Q: What does r2SCAN+rVV10 give for a neutral strontium monovacancy in monoclinic ordered SrTe0.75S0.25 in No. 13 (4g (0.27, 0.38, 0.5), strontium-rich growth)?
A: The ΔEf is 6.45 eV.

Q: What does WC give for tetragonal CrRh4 in No. 87?
A: The magnetic moment is 0.30 μ_B/atom.

Task: estimate the r2SCAN result for trigonal BiPdSbO6 in No. 149.
Answer: average frequency weighted by the Bi partial VDOS 91 cm^-1, average frequency weighted by the Pd partial VDOS 269 cm^-1, average frequency weighted by the Sb partial VDOS 231 cm^-1 and average frequency weighted by the O partial VDOS 440 cm^-1

Task: estimate the r2SCAN result for B19 MoIr in Pmma.
Answer: number of electrons in occupied 4d states per Mo atom 5.2, DOS-weighted average of E − EF over occupied Mo 4d states -2.78 eV, number of electrons in occupied 5d states per Ir atom 7.8 and DOS-weighted average of E − EF over occupied Ir 5d states -3.47 eV

Q: What does HSE06, as a correction to r2SCAN+rVV10 give for rhombohedral AlSiTe(0001) in No. 166?
A: The surface ionization energy (HSE06) is 4.83 eV and the HSE06 electron affinity of the most stable surface is 3.33 eV.

Q: What does HSE06 give for rhombohedral Sr3Sc4O9 in No. 155?
A: The calculated bandgap is 5.09 eV.

Task: estimate the r2SCAN + spin-orbit coupling result for holes in rhombohedral RbBrF6 in No. 166 (remark: The holes are so heavy that they may hop rather than move in bands, which the calculation assumes).
Answer: thermoelectric power at 300 K and a carrier density of 1e+18 cm⁻³ 767 μV K⁻¹, thermoelectric power at 300 K and a carrier density of 1e+19 cm⁻³ 569 μV K⁻¹, thermoelectric power at 300 K and a carrier density of 1e+20 cm⁻³ 372 μV K⁻¹ and thermoelectric power at 300 K and a carrier density of 1e+21 cm⁻³ 181 μV K⁻¹

Task: estimate the r2SCAN result for monoclinic Li3CeSc2Se6 in No. 12.
Answer: cell volume per atom 22.3 Å³/atom

Q: What does CHGNet 0.3.0 (machine-learned potential) give for orthorhombic TiGaSi in No. 63 (+0.8% [010] uniaxial strain)?
A: The wavenumber of the lowest-lying optical phonon at the Brillouin zone centre (negative if imaginary) is 69.93 cm^-1.

Task: estimate the r2SCAN+U result for MnFeSbO6 in P42nm (at 600 K).
Answer: cubic-to-harmonic force ratio in percent at classical thermal displacements 18, four-phonon scattering as a percentage of all scattering of heat-carrying phonons 6 and percentage contribution of tunneling to thermal conductivity 6

Task: estimate the r2SCAN+U result for cubic Ba4NpHf3O12 in No. 229.
Answer: cell volume per atom 15.3 Å³/atom

Task: estimate the r2SCAN result for orthorhombic U2Co3Al9 in No. 63.
Answer: cell volume per atom 15.6 Å³/atom